HSE06+SOC predicts that holes in Ca$_{2}$BN$_{2}$F in Pnma has a Seebeck coefficient at 300 K (doping 1e+18 per cm³) of 522 μV/K, a Seebeck coefficient at 300 K (doping 1e+19 per cm³) of 325 μV/K, a Seebeck coefficient at 300 K (doping 1e+20 per cm³) of 145 μV/K and a Seebeck coefficient at 300 K (doping 1e+21 per cm³) of 32 μV/K.
r²SCAN gives the silver zinc gallium oxide AgZn$_{2}$GaO$_{4}$ in I$\bar{4}$2m (remark: without LO-TO splitting) a highest zone-center phonon of 651 cm-1.